{"compound": "Au3 C2 Ti3", "space_group": "R-3m", "method": "DFT (r2SCAN)", "density [g/cm3]": 11.26, "energy relative to the most stable decomposition products [meV per atom]": -10, "cohesive energy [eV per atom]": 5.63, "DOS(EF) [per eV per atom]": 0.34}
{"compound": "LaHfNbOx glass (La:Hf:Nb = 50:28:22)", "method": "r2SCAN+rVV10", "remark": "a learned potential made the glass", "density [g/cm3]": 6.675, "Young's modulus of elasticity [GPa]": 90.236, "⟨CN_cation⟩": 6.463, "average bond length [Å]": 2.287, "ΔE_form [eV per atom]": -3.578}
{"compound": "1144-type CsSrFe4As4", "method": "DFT (r2SCAN)", "density [g/cm3]": 5.59, "energy relative to the most stable decomposition products [meV per atom]": 23, "cohesive energy [eV per atom]": 3.76, "DOS(EF) [per eV per atom]": 0.57}
{"compound": "CuSbSe", "space_group": "Pnma", "method": "vdW-DF-cx", "density [g/cm3]": 5.97, "energy relative to the most stable decomposition products [meV per atom]": 74}
{"compound": "full-Heusler Co2MnAl", "method": "DFT (r2SCAN)", "density [g/cm3]": 7.31, "energy relative to the most stable decomposition products [meV per atom]": 8, "cohesive energy [eV per atom]": 4.42, "DOS(EF) [per eV per atom]": 0.41}
{"compound": "Cr1 F8 Sr2", "space_group": "C2/m", "method": "r2SCAN+U", "density [g/cm3]": 3.85}
{"compound": "Ca2 Si1 Zn1", "space_group": "Amm2", "method": "DFT (r2SCAN)", "density [g/cm3]": 2.86, "energy relative to the most stable decomposition products [meV per atom]": 51, "cohesive energy [eV per atom]": 3.01, "DOS(EF) [per eV per atom]": 0.40}
{"compound": "AlYHfOx glass (Al:Y:Hf = 42:33:25)", "method": "r2SCAN+rVV10", "remark": "a learned potential made the glass", "density [g/cm3]": 5.73}